First-principles data

Task: estimate the DFT-r2SCAN result for 36H-SiC in P3m1 ((0001) biaxial strain, ε = +1%).
Answer: energy relative to the unstrained structure 3.927 meV per atom and mean in-plane stress (negative in compression) 5.976 GPa

Task: estimate the r²SCAN-L result for MgCdZnO3 in P3m1 (-0.75% uniaxial strain along [1-100]).
Answer: energy relative to the unstrained structure 0.246 meV per atom and tension-positive uniaxial stress -0.652 GPa

Q: What does GFN1-xTB (tight binding) give for TiPt$_7$ in I4/mmm ((001) biaxial strain, ε = -0.5%)?
A: The energy relative to the unstrained structure is 0.612 meV per atom and the mean in-plane stress (negative in compression) is -0.644 GPa.

Task: estimate the MS1 result for CsPbInCl$_6$ in P312 (under uniaxial strain of -1.6% in the [11-20] direction).
Answer: energy relative to the unstrained structure 0.310 meV per atom and tension-positive uniaxial stress -0.141 GPa

Task: estimate the DFT-HSE06 result for BaMgCu$_2$P$_2$ in P-3m1 ((11-20) biaxial strain, ε = +0.5%).
Answer: energy relative to the unstrained structure 0.441 meV per atom and mean in-plane stress (negative in compression) 0.742 GPa

Q: What does MACE-MPA-0 (machine-learned potential) give for NpFe$_2$Si$_2$ in I4/mmm ((001) biaxial strain, ε = +3%)?
A: The energy relative to the unstrained structure is 16.45 meV per atom and the mean in-plane stress (negative in compression) is 5.948 GPa.

Task: estimate the PET-MAD-S 1.6 (machine-learned potential) result for hexagonal WC ((11-20) biaxial strain, ε = -0.75%).
Answer: energy relative to the unstrained structure 2.921 meV per atom and mean in-plane stress (negative in compression) -5.922 GPa

Task: estimate the vdW-DF-cx result for Rb2BiSbO4 in C2 (+3% uniaxial strain along [100]) (remark: doubtful: it relaxed to a cell whose proportions differ from the given one's by over 8%).
Answer: energy relative to the unstrained structure 2.450 meV per atom and tension-positive uniaxial stress 1.254 GPa

Task: estimate the DFT-PBEsol result for NaLaTi$_2$O$_6$ in P4/mmm (under uniaxial strain of -0.8% in the [110] direction).
Answer: energy relative to the unstrained structure 0.611 meV per atom and tension-positive uniaxial stress -2.103 GPa

Task: estimate the DFT-r2SCAN result for CdZn7Se2Te6 in Pmm2 (-1.6% biaxial strain in the (010) plane).
Answer: energy relative to the unstrained structure 4.358 meV per atom and mean in-plane stress (negative in compression) -1.583 GPa